aurous oxide in the cuprite structure by r2SCAN → energy of formation 0.06 eV per atom